Simulation summary

## GdTixFe1−xO3 (x = 0.75) [#62], substitutionally disordered alloy
r2SCAN+U results
average Ti–O bond length: 2.03 Å
average Fe–O bond length: 2.12 Å